formula & symmetry & case & theory & frequency below which heat is carried in 100 nm grains (50%) [cm-1] & frequency below which heat is carried in 100 nm grains (90%) [cm-1] \\
\hline
BaMg2As2O8 & R-3, No. 148 & at 600 K & r2SCAN & 99 & 374 \\
Zr5Ge4 & P4_12_12, No. 92 & at 600 K & r2SCAN & 67 & 172 \\